Simulation summary

Be1 Hg2 Te3 (Cc) by r2SCANh => total spin moment 0.00 μB/formula unit
Ag2TeI6 (Cc) by r²SCAN => total spin moment 0.00 μB/formula unit
Fe7 Nb6 (R-3m) by GGA-PBEsol (remark: other calculations of this phase find no net moment) => total spin moment 7.13 μB/formula unit
F9 U1 Xe1 (P-1) by r2SCAN+D4 => total spin moment 0.00 μB/formula unit